Computed values

Formula & Space group & Functional & Result \\
\hline
CoFeN2 & P-4m2 & PET-OMat-S (machine-learned potential) & volume of the unit cell 38.04 Å³; number of atoms in the cell 4; volume per atom 9.510 Å³ \\
AlAu2NiO6 & C2/c, no. 15 & r²SCAN+U & cell volume (Z = 4) 440.4 Å³ \\
Ge4Lu6O17 & P2/c, no. 13 & HSE & volume of the conventional unit cell 739.3 Å³; number of atoms in the cell 54 \\
LaNb2O6 & C2/m, no. 12 & r²SCAN & volume of the unit cell 256.3 Å³; number of atoms in the cell 18 \\
MoSi2-type AlAu2 & I4/mmm, no. 139 & GGA-PBEsol & unit cell volume 96.68 Å³; number of atoms in the cell 6 \\
MnNi2Rh & I-4m2, no. 119 & r²SCAN & cell volume (Z = 2) 96.48 Å³; volume per atom 12.06 Å³ \\
ordered Mg0.875Zn0.125 & P-6m2, no. 187 & r²SCAN & volume of the unit cell (8 atoms) 168.4 Å³; volume per atom 21.05 Å³ \\
Ga2Pt3Sr & P6/mmm, no. 191 & r²SCAN & volume of the unit cell 110.2 Å³; number of formula units Z 1 \\
AlLaPd4 & Cmmm, no. 65 & PET-OMat-S (machine-learned potential) & volume of the unit cell 222.4 Å³; number of atoms in the cell 12 \\
In6Al2As5PSb2 & Imm2 & r²SCAN & unit cell volume (32 atoms) 905.0 Å³; volume per atom 28.28 Å³ \\
NP-LaPtSn & - & GGA-PBE & unit cell volume (Z = 4) 293.5 Å³ \\
GeS10SiTl4 & P1, no. 1 & GGA-PBEsol & conventional cell volume 446.1 Å³; number of formula units Z 1 \\
In3NiSn & Cm, no. 8 & LDA & volume of the conventional unit cell 215.1 Å³; number of formula units Z 2 \\
Cd3Se2Te2Zn & R3m, no. 160 & GGA-PBEsol & cell volume V (hexagonal axes) 710.5 Å³; number of formula units Z 3; volume per atom 29.60 Å³ \\
Fe7Ga & I4/mmm, no. 139 & r²SCAN & cell volume V (Z = 2) 190.2 Å³ \\
GdNiO3 & Pnma, no. 62 & r²SCAN & unit cell volume 214.6 Å³; number of formula units Z 4 \\